## IrPt4Zn5 (P4/mmm, #123)
DFT (r2SCAN) results
400–700 nm absorption cross section per volume of a sphere in water in the small-particle limit: 20 μm²/μm³
700–1350 nm absorption cross section per volume of a sphere in water in the small-particle limit: 5.2 μm²/μm³